First-principles data

compound & space group & method & result \\
\hline
Mn3TiN3 & Cmc21, No. 36 & r²SCAN & unit-cell volume 303.8 Å³; number of formula units Z 4 \\
Sr3YZn4 & P4/mmm & r²SCAN & unit-cell volume (Z = 1) 218.6 Å³; volume per atom 27.33 Å³ \\